[r²SCAN] AuBaCa2La (space group P4/mmm, #123): real part of the dielectric constant at a wavelength of 633 nm = -6.6, ε″(633 nm) = 11
[r2SCAN+rVV10] Sc2Si (space group Pnma, #62): middle principal plasma frequency normalised by the highest = 0.76, solar absorptance α_s (flat surface) = 53 %, visible light transmittance of a film 10 nm thick = 24 %, negative of the ratio of the real to the imaginary part of the permittivity at 633 nm = 0.00, reflectivity at 633 nm = 45 %, absolute reflectance anisotropy between polarizations at 633 nm = 4 points
[r2SCAN + spin-orbit coupling] AuBaScTe3 (space group Pnma, #62): energy separation of the spin-split valence bands = 0.00 meV, spin-splitting coefficient α_VB = 0.00 eV Å, spin splitting Δ_CB = 0.00 meV, CB spin-splitting coefficient α = 0.00 eV Å
[r²SCAN] HfLi4O6Rh (space group C2, #5): spin-orbit-corrected cohesive energy E_coh = 5.15 eV atom⁻¹
[GGA-PBEsol] Ag4CaP2 (space group Cmmm, #65), biaxially strained by -0.8% in the (001) plane: lowest optical-branch frequency at the BZ center (negative for an imaginary mode) = 79.12 cm⁻¹
[r2SCAN shifted to the HSE06 gap + spin-orbit coupling] Ga2I8Sr (space group C2/m, #12): long-wavelength refractive index = 1.96, high-frequency dielectric constant = 3.85, RI at 589 nm = 2.05, double refraction at long wavelengths = 0.054, birefringence (λ = 589 nm) = 0.061, reciprocal dispersive power = 14
[r²SCAN] AlLa2Pt4Si3 (space group P-4m2, #115): DOS(E_F) = 0.49 per eV per atom
[HSE] LiZn(CO3)(OH) (space group Pmn21, #31), (100) surface plane, LiZn(CO3)(OH) termination above LiZn(CO3)(OH), from the bulk band edges: surface ionisation energy = 7.8 eV
[r²SCAN] Ir3Zn (space group Imm2, #44): reflectance trough wavelength = 510 nm
[r2SCAN+U shifted to the HSE06 gap] C2MnNa2O6 (space group R-3, #148): E_onset (direct absorption, α = 1/μm) = 5.47 eV, calculated optical absorption onset relative to E_g = 0.34 eV, E_onset (direct absorption, α = 10/μm) = 5.80 eV, absorption coefficient at 589 nm from direct transitions = 0.00 per μm, photovoltaic efficiency limit of a 0.5 μm film from direct optical transitions = 0.0 %
[HSE12] YLiSTe (space group R-3m): calculated smallest direct gap = 3.515 eV, hole conductivity effective mass (directional harmonic mean) = 0.611 m_e, shear modulus (VRH average) = 20.89 GPa, Hill-averaged Young's modulus = 54.99 GPa, single-crystal elastic constant C11 = 76.10 GPa, single-crystal elastic constant C12 = 44.23 GPa
[PET-OMat-S (machine-learned potential)] Hg5BeS3Se3 (space group P3m1): volume = 27 A^3/atom
[r²SCAN] Al3BTa3 (space group Fd-3m, #227): PDOS(E_F) of tantalum 5d orbitals per eV per atom of Ta = 0.46, PDOS(E_F) of aluminum 3p orbitals per eV per atom of Al = 0.11, PDOS(E_F) of boron 2p orbitals per eV per atom of B = 0.11
[HSE] F6O6Sb4Zn3(110) surface (space group I-43m, #217), Sb termination above O2F (out of O2F2) and ZnSb2O2, from the bulk band edges: surface ionisation energy = 7.1 eV
[r2SCAN+rVV10] Cmcm ScGe(001) on P3121 Te(10-10) (remark: this method failed a lab check: work of separation): work of separation = 1.33 J m-2
[MS-PBEl] carbon ditelluride (space group P63/mmc, #194): density of states within about 0.2 eV of the Fermi energy = 0.502 states/eV per atom
[r²SCAN] YNiCu2Ga4 (space group R-3m): PDOS(E_F) of yttrium 4d orbitals per eV per atom of Y = 0.66, PDOS(E_F) of nickel 3d orbitals per eV per atom of Ni = 0.49, PDOS(E_F) of copper 3d orbitals per eV per atom of Cu = 0.10, PDOS(E_F) of gallium 4s orbitals per eV per atom of Ga = 0.034, PDOS(E_F) of gallium 4p orbitals per eV per atom of Ga = 0.32
[GGA-PBEsol] AlCo2Nd2 (space group Immm, #71), under 5 GPa: volume = 17 A^3/atom
[GGA-PBEsol] AgCa10Cu (space group I4/mmm, #139), biaxially strained by -2.4% in the (110) plane: lowest optical-branch frequency at the BZ center (negative for an imaginary mode) = 47.57 cm⁻¹
[r2SCAN + spin-orbit coupling] BiCuO2 (space group P21/m, #11) (remark: The undoped crystal's own electrons and holes change the coefficient by 10 μV/K or more up to 10¹⁹ per cm³ at 900 K, and the second set's often at heavier doping and lower temperature too. Those values, of which some even have their sign reversed, hang on the gap, and on giving electrons and holes the same relaxation time. r2SCAN usually makes a gap too narrow. HSE06 gives these bands a gap of 1.75 eV): 600 K thermoelectric power (TEP) without doping = -504 μV/K, 900 K thermoelectric power (TEP) without doping = -370 μV/K
[GGA-PBEsol] B3Ru7 (space group P63mc, #186), nitrogen atom occupying a boron lattice site, 1/12 substitution: density of states within about 0.4 eV of the Fermi energy = 0.854 states/eV per atom
[r2SCAN+rVV10] tungstenite (tungsten(IV) sulfide) (space group P63/mmc, #194): E_f = -0.9 eV atom⁻¹; vs experimental value: formation enthalpy -259.4 kJ/mol, or -0.8962 eV/atom (hexagonal, 298 K)
[GFN1-xTB (tight binding)] Mo3S4Se2 (space group Cm, #8), under 4 GPa: calculated bandgap energy = 1.2 eV
[r2SCAN+rVV10] Pt3S2 (space group Immm, #71): E_f = -0.2 eV atom⁻¹